Crystal, Symmetry, Functional, Result, observed
Ga8As7P, F-43m, r²SCAN, rate of change of band-gap energy with temperature at 300 K -0.41 meV/K; zero-point motion correction to the bandgap -71 meV; ΔEg at 300 K relative to the static-lattice gap -152 meV; temperature-induced bandgap shift from 0 K to 300 K -81 meV; isotropic average of the electronic dielectric tensor 11.30, "GaP0.125As0.875 (alloy, F-43m): electronic permittivity = 10.46 (single crystal, 300 K, infrared optical measurement)"
CaSc2O4, Pnma, r²SCAN, rate of change of band-gap energy with temperature at 300 K -0.32 meV/K; zero-point motion correction to the bandgap -470 meV; ΔEg at 300 K relative to the static-lattice gap -506 meV; temperature-induced bandgap shift from 0 K to 300 K -36 meV; isotropic average of the electronic dielectric tensor 4.20, -
Fe3Al2Si3, P-1, r²SCAN, (∂Eg/∂T)_V at 300 K -0.24 meV/K; explicit (electron-phonon) part of the zero-point shift of Eg -74 meV; vibrational correction to the static bandgap at 300 K without lattice expansion -113 meV, -